The yttrium-yttrium pair (Y(Zr)–Y(Zr)) in zircon (ZrSiO₄) was studied in DFT-HSE06, where its binding energy (isolated defects minus complex) for Fermi level at the valence band maximum equals 0.28 eV, its binding energy (isolated defects minus complex) for Fermi level in the middle of the gap equals -0.33 eV, its binding energy (isolated defects minus complex) for Fermi level at the host's own trapped electron's level equals -0.33 eV and its binding energy (isolated defects minus complex) for neutral pair from neutral constituents equals 0.36 eV.